First-principles data

Q: What does MACE-MPA-0 (machine-learned potential) give for IrRh2 [P-3m1]?
A: The unit cell volume (Z = 1) is 42.63 Å³ and the volume per atom is 14.21 Å³.

Q: What does DFT-LDA give for In2Al3P4Sb [R3m]?
A: The volume of the conventional unit cell (hexagonal axes) is 707.5 Å³ and the number of atoms in the cell is 30.

Q: What does DFT (PBEsol) give for L12-ordered AgAu3?
A: The cell volume is 67.42 Å³, the number of formula units Z is 1 and the volume per atom is 16.85 Å³.

Q: What does DFT (PBEsol) give for Co4In3Mg [P4/mmm]?
A: The unit cell volume is 113.6 Å³ and the number of atoms in the cell is 8.

Task: estimate the EAM (force field) result for B2 PtTi.
Answer: unit-cell volume 33.33 Å³, number of formula units Z 1 and volume per atom 16.67 Å³

Q: What does r2SCAN+D3(BJ)-ATM give for Ag3Ba4LiPd4Zn4 [R3m]?
A: The cell volume (hexagonal axes, 48 atoms) is 1168 Å³ and the volume per atom is 24.34 Å³.

Task: estimate the PET-OMat-S (machine-learned potential) result for Ge3PbRu4 [R3].
Answer: cell volume V (hexagonal axes, 24 atoms) 380.8 Å³ and volume per atom 15.87 Å³

Q: What does r2SCAN+rVV10 give for Sb2Se [P1]?
A: The conventional cell volume (Z = 2) is 189.6 Å³ and the volume per atom is 31.60 Å³.

Task: estimate the DFT-LDA result for AuITe [P21/c].
Answer: unit cell volume (12 atoms) 366.8 Å³

Q: What does DFT (PBEsol) give for Bi2FeO6Ru [R3]?
A: The conventional cell volume (hexagonal axes) is 363.3 Å³ and the number of formula units Z is 3.

Task: estimate the PET-OMat-S (machine-learned potential) result for zinc-blende SeZn.
Answer: unit-cell volume (Z = 4) 189.1 Å³

Task: estimate the r2SCAN meta-GGA result for RhRu2Sc4Sn [R-3m].
Answer: cell volume (hexagonal axes) 424.3 Å³, number of atoms in the cell 24 and volume per atom 17.68 Å³